Simulation summary

Task: estimate the LDA result for TiSi3O8 [C2].
Answer: unit cell volume 369.0 Å³ and number of formula units Z 2

Q: What does r2SCAN give for monoclinic ZnY<sub>6</sub>Se<sub>3</sub>S<sub>2</sub> [#12]?
A: The unit cell volume (Z = 2) is 559.2 Å³.

Task: estimate the r2SCAN result for tetragonal AlCu<sub>4</sub>Pd<sub>5</sub> [#123].
Answer: unit cell volume 133.5 Å³ and number of formula units Z 1

Task: estimate the r2SCAN result for orthorhombic Zn<sub>4</sub>Au<sub>2</sub>Pd<sub>2</sub>La<sub>3</sub> [#71].
Answer: unit cell volume (Z = 2) 464.4 Å³

Q: What does PET-OMat-S (machine-learned potential) give for anhydrous copper nitroprusside (CuFeC<sub>5</sub>N<sub>6</sub>O)?
A: The unit cell volume is 560.1 Å³ and the number of atoms in the cell is 28.

Task: estimate the HSEsol result for tetragonal CuLaOTe [#129].
Answer: unit cell volume 158.7 Å³, number of atoms in the cell 8 and volume per atom 19.84 Å³

Task: estimate the LAK result for rock salt YN.
Answer: unit cell volume (Z = 4) 120.4 Å³

Task: estimate the LDA result for AuCu3 [Pmmm].
Answer: unit cell volume (4 atoms) 49.95 Å³